bismuth magnesium vanadium oxide (BiMgVO₅) in P2₁/c, Bi antisite on the Mg site by HSE06 → (+/0) donor level above the valence band 3.86 eV, (+/0) donor level below the conduction band 0.53 eV
Cs2SrCdSb2 in Pmc21 by r2SCAN+rVV10 → mean Bader basin volume V_Bader of Cs 37.1 Å3, mean Bader basin volume V_Bader of Sr 21.8 Å3, mean Bader basin volume V_Bader of Cd 27.1 Å3, mean Bader basin volume V_Bader of Sb 49.5 Å3
Sr-Cu-Zn-Ga compound Sr₂CuZn₄Ga₃ in P4̄m2 by r2SCAN → density of states at the Fermi level 0.40 per eV per atom
In2ZrF6 in C2/m, -1% uniaxial strain along [100] by r2SCAN → lowest Γ-point phonon frequency excluding acoustic modes (imaginary reported as negative) 20.99 cm-1, static refractive index n(0) averaged over directions 1.787